First-principles data

crystal  space group  functional  heat capacity at 50 K and constant volume [J/(mol K)]  heat capacity at 100 K and constant volume [J/(mol K)]  heat capacity at 200 K and constant volume [J/(mol K)]  heat capacity at 298 K and constant volume [J/(mol K)]  heat capacity at 600 K and constant volume [J/(mol K)]  heat capacity at 1000 K and constant volume [J/(mol K)]
MgNiGe  Pnma, No. 62  r²SCAN  16.2  42.9  63.6  69.6  73.5  74.4